With r2SCAN meta-GGA, we obtain for Ti4Cu (I4/mmm) a unit cell volume of 160.7 Å³ and a number of atoms in the cell of 10.

With r2SCAN meta-GGA, we obtain for MnCo2Ge2 (P-3m1) a conventional cell volume (Z = 1) of 66.80 Å³.

Calculations on tetragonal Sr4PbO5 (No. 79) with SevenNet-0 (machine-learned potential) yield a volume of the unit cell of 357.8 Å³ and a number of formula units Z of 2.

With DFT (PBEsol), we obtain for monoclinic AgCdSbSe2 (No. 11) a cell volume V (Z = 2) of 236.8 Å³.

Calculations on La4Lu2O9 (P-3m1) with DFT (PBEsol) yield a cell volume V (15 atoms) of 222.2 Å³.

Calculations on Cs3O4F (I4/mmm) with MS-B86bl yield a unit cell volume of 442.0 Å³, a number of formula units Z of 2 and a volume per atom of 27.62 Å³.

Calculations on Ni2Co4Al3 (P-3m1) with EAM (force field) yield a unit cell volume of 111.4 Å³ and a number of atoms in the cell of 9.

With r2SCAN meta-GGA, we obtain for monoclinic MgIrO4 (No. 14) a volume of the unit cell (12 atoms) of 129.8 Å³ and a volume per atom of 10.82 Å³.

With r2SCAN meta-GGA, we obtain for hexagonal V64AlSi31C32 (No. 187) a unit cell volume (Z = 1) of 1432 Å³.

Calculations on tetragonal Hg2GeSe4 (No. 82) with HSEsol yield a unit cell volume (Z = 2) of 364.3 Å³ and a volume per atom of 26.02 Å³.

With PET-OMAD-S (machine-learned potential), we obtain for Ca4H5F3 (P-43m) a unit cell volume of 156.5 Å³ and a number of atoms in the cell of 12.

Calculations on orthorhombic Ga2Se3 with HSE06+D3 yield a conventional cell volume of 238.0 Å³ and a number of formula units Z of 2.

Calculations on SF4 (Fdd2) with r2SCAN+rVV10 yield a unit cell volume (40 atoms) of 579.2 Å³ and a volume per atom of 14.48 Å³.

With r2SCAN meta-GGA, we obtain for rhombohedral Y14N9S5 (No. 166) a unit cell volume (hexagonal axes, 84 atoms) of 1415 Å³.

With r2SCAN meta-GGA, we obtain for Cs2GeTe2 (Ibam) a cell volume V of 944.4 Å³, a number of atoms in the cell of 20 and a volume per atom of 47.22 Å³.

Calculations on orthorhombic CoAsTe (No. 31) with r2SCAN meta-GGA yield a unit-cell volume (Z = 2) of 110.6 Å³.

Calculations on γ-In2Se3 (P61) with r2SCAN meta-GGA yield a unit-cell volume (Z = 6) of 896.7 Å³ and a volume per atom of 29.89 Å³.

With AM05, we obtain for 3R-CuInO2 a volume of the unit cell (hexagonal axes) of 167.5 Å³, a number of formula units Z of 3 and a volume per atom of 13.95 Å³.

Calculations on tetragonal Pd5Cu3 (No. 123) with GAM yield a volume of the conventional unit cell (8 atoms) of 118.5 Å³.

Calculations on Na3Cr2H9 (P-3m1) with r2SCAN meta-GGA yield a volume of the unit cell (Z = 1) of 146.4 Å³ and a volume per atom of 10.46 Å³.

With LAK, we obtain for rock-salt RaSe (No. 225) a cell volume (8 atoms) of 329.6 Å³ and a volume per atom of 41.20 Å³.

With r2SCAN meta-GGA, we obtain for Gd3FeGaS7 (P63) a unit-cell volume of 502.6 Å³, a number of formula units Z of 2 and a volume per atom of 20.94 Å³.

Calculations on orthorhombic LaCu (No. 63) with r2SCAN meta-GGA yield a volume of the unit cell of 198.5 Å³, a number of formula units Z of 4 and a volume per atom of 24.81 Å³.

Calculations on trigonal Sn7Ge4C (No. 156) with PET-OMat-S (machine-learned potential) yield a unit cell volume (Z = 1) of 350.8 Å³ and a volume per atom of 29.24 Å³.